When the Sc-In-Sn compound Sc$_6$In$_5$Sn (space group Immm, #71) is calculated with DFT (r2SCAN), the E_above_hull is 18 meV per atom, the cohesion energy is 3.85 eV per atom, the density of states at the Fermi level is 0.56 per eV per atom, the bare Sommerfeld coefficient is 15.7 mJ/(mol K²), the mass density is 5.98 g/cm3 and the formation energy per atom including spin-orbit coupling is -0.571 eV per atom.
We ran DFT (r2SCAN) on ordered SrPt$_2$Ge$_{1.5}$Si$_{0.5}$ (space group P-4m2, #115) and found that its E_above_hull is 21 meV per atom, its cohesion energy is 5.14 eV per atom, its density of states at the Fermi level is 0.41 per eV per atom, its bare Sommerfeld coefficient is 4.80 mJ/(mol K²), its mass density is 10.3 g/cm3 and its formation energy per atom including spin-orbit coupling is -0.854 eV per atom.
We ran DFT (r2SCAN) on the Mn-Pd-Ag compound MnPd$_3$Ag (space group P2$_1$/m, #11) and found that its E_above_hull is 43 meV per atom, its cohesion energy is 3.94 eV per atom, its density of states at the Fermi level is 0.33 per eV per atom, its bare Sommerfeld coefficient is 3.95 mJ/(mol K²) and its mass density is 10.4 g/cm3.
When the Ag-Au-Zn compound Ag$_3$AuZn$_2$ (space group C2/m, #12) is calculated with DFT (r2SCAN), the E_above_hull is 55 meV per atom, the cohesion energy is 2.55 eV per atom, the density of states at the Fermi level is 0.28 per eV per atom, the bare Sommerfeld coefficient is 3.96 mJ/(mol K²), the mass density is 10.85 g/cm3 and the formation energy per atom including spin-orbit coupling is -0.055 eV per atom.